[PBEsol on HSE06 bands + spin-orbit coupling] HfTiS4 [P-3m1, trigonal], +2.4% biaxial strain in the (0001) plane (remark: doubtful): mean mobility of holes parallel to the strained plane at 300 K = 13.46 cm²/(V s)